Computed values

## Ge₂STe₂ (space group Fdd2)
r²SCAN+rVV10 results
unit cell volume (80 atoms): 2528 Å³

## OSnZr₃ (space group Cmcm)
DFT (r2SCAN) results
unit cell volume (20 atoms): 364.4 Å³

## F₆GeMoTl₂ (space group Fm3̄m)
r²SCAN+U results
unit cell volume: 759.2 Å³
number of atoms in the cell: 40

## MoCrO6 (space group Amm2)
DFT (r2SCAN) results
unit cell volume: 226.6 Å³
number of formula units Z: 2